Computed values

Sr₂CeMgS₅ (#36); r²SCAN; electron DOS effective mass: 31 m_0; conduction-band effective DOS at 300 K: 4.3e+21 per cm³; energy separation to the next conduction band: 0.00 eV; mh: 1.7 m_0; hole DOS mass mdh: 1.8 m_0; effective valence band density of states (300 K): 5.8e+19 per cm³
AuSbO4 (C2/c); r²SCAN; electron occupation of the 2p subshell per oxygen atom: 4.9; VBM-referenced center of mass of the occupied O 2p partial DOS: -3.03 eV
MnCo4Al3 (Pmmm); PBEsol+DMFT at 600 K with a fixed double counting, paramagnetic; gap in the paramagnetic DMFT spectral function: 0.0 eV; largest equal-time local moment along one axis in DMFT: 3.53 Bohr magnetons; maximum persistent local magnetic moment along one axis in the paramagnetic state (DMFT): 3.33 Bohr magnetons
KNaAl₂Bi₂Sb₆ (#31), temperature: 600, bands: hse06, carriers: electrons, doping: 19; perturbation theory (r2SCAN); electronic dielectric constant supplied to AMSET: 13.5
CN6O (Pnma), at 4 GPa; rVV10; calculated Eg (direct): 3.250 eV
CsLaBeSe₃ (#63); r2SCAN+rVV10 shifted to the HSE06 gap; RI (long-wavelength limit): 2.22; ε_inf: 4.91; refractive index at a wavelength of 589 nm: 2.33; long-wavelength birefringence: 0.124; optical birefringence at 589 nm: 0.157; Vd: 13
CsCdBrCl₂ (#123); r2SCAN+rVV10; mh* (ab plane): 1.4 m_0; effective mass of holes in the c direction: 0.39 m_0
Hf₂Ga₃/GaN(101̄0); r2SCAN with HSE06 band edges (remark: this method failed its lab check); n-type Schottky barrier height: 0.72 eV; p-type Schottky barrier height: 2.43 eV
In2AlAs3 (I-4m2), interstitial In; r2SCAN+rVV10 with HSE06 band edges; (+/0) level relative to the valence band maximum: 1.11 eV; (+/0) level's depth below the conduction band minimum: 0.01 eV
non-crystalline As₁₇Te₃₀Se₅₃; r2SCAN+rVV10 (remark: a learned potential made the glass); mass density ρm: 4.834 g/cm^3; modulus of elasticity: 16.268 GPa; ⟨CN⟩: 2.226; avg. bond length: 2.526 Å; energy of formation from the elements: 0.051 eV atom⁻¹
TiCoAs (Pnma); r2SCAN + spin-orbit coupling (remark: The undoped crystal's own electrons and holes change the coefficient by 10 μV/K or more up to 10²¹ per cm³ at 300 K, up to 10²¹ at 600 K and up to 10²¹ at 900 K, and the second set's often at heavier doping and lower temperature too. Those values, of which some even have their sign reversed, hang on the overlap, and on giving electrons and holes the same relaxation time. r2SCAN can close a real gap. HSE06 gives these bands no gap); intrinsic Seebeck coefficient at 300 K: -4 uV/K; intrinsic Seebeck coefficient at 600 K: -11 uV/K; intrinsic Seebeck coefficient at 900 K: -8 uV/K
Ag2CdSiTe2Se2 (C2); r2SCAN and r2SCAN+rVV10; largest component of the Pockels tensor: 8.23 pm/V; largest EO figure of merit n³r: 201 pm/V; largest electro-optic n³r normalised to the permittivity along the field: 18.1 pm/V
Ca₅FeO₆ (#12); r2SCAN+U; electron occupation of the 3d subshell per iron atom: 6.2; VBM-referenced center of mass of the occupied Fe 3d partial DOS: -3.38 eV; electron occupation of the 2p subshell per oxygen atom: 5.4; VBM-referenced center of mass of the occupied O 2p partial DOS: -2.42 eV
Pd₃Pt₃BeTe₂ (#189); r²SCAN; shear modulus: 17 GPa; modulus of elasticity: 48 GPa
ordered Hf₀.₅Zr₀.₅O₂ (#7), yttrium substitutional on hafnium complexed with a scandium substitutional on hafnium, an ordered alloy; PBE0; (0/2-) level relative to the valence band maximum: 1.39 eV
SrLa₂O₄ (#63); r²SCAN; energy above the hull (EAH): 78 meV/atom; cohesion energy: 6.41 eV atom⁻¹; mass per unit volume: 5.86 g/cm^3